Calculated properties

Within r²SCAN, La and Zn on each other's sites in LaZn3As3 (space group Pnma) (charge: 0) (remark: ends as another defect, in which an exchanged atom lies far from the site that it was given) is found to have a ΔE for site exchange of a nearby atom pair of 1.73 eV. Within r²SCAN, Si/Y site exchange in gamma-Y2Si2O7 (charge: 0) is found to have a ΔE for site exchange of a nearby atom pair of 4.87 eV. Within r²SCAN, Ni/Pd site exchange in Ni7PdSi8 (nickel palladium silicide) (space group P-1) (charge: 0) is found to have a ΔE for site exchange of a nearby atom pair of -0.02 eV. B/Ti site exchange in Ba3Ti3O6(BO3)2 (space group P-62m) (charge: 0) was studied in r²SCAN (remark: ends as another defect, in which an exchanged atom lies far from the site that it was given), where its ΔE for site exchange of a nearby atom pair equals 2.82 eV.